Calculated properties

Q: What does r2SCAN+rVV10 give for CsLiPuSe3 (Cmcm)?
A: The hole mass parallel to the c-axis is 0.93 m_0 and the m$_{h}$* (∥ a) is 1.4 m_0.

Task: estimate the DFT (r2SCAN) result for Lu$_{2}$Ti$_{2}$O$_{7}$ (lutetium dititanate) (C2/m, monoclinic).
Answer: hole effective mass at 37° from the a axis 1.0 m_0, m$_{h}$* (37° from c*) 2.0 m_0 and hole eff. mass (b direction) 3.9 m_0

Q: What does DFT (r2SCAN) give for NaMgBO$_{3}$ (C2/c, monoclinic)?
A: The hole effective mass at 12° from the a axis is 1.1 m_0, the hole eff. mass (b direction) is 1.3 m_0 and the m$_{h}$* (12° from c*) is 18 m_0.

Task: estimate the r2SCAN+rVV10 result for TlHfSe$_{2}$F (P2$_{1}$/m, monoclinic).
Answer: effective hole mass along a direction tilted 7° from the c axis 0.62 m_0, hole eff. mass (b direction) 1.2 m_0 and hole effective mass at 7° from the a* axis 3.3 m_0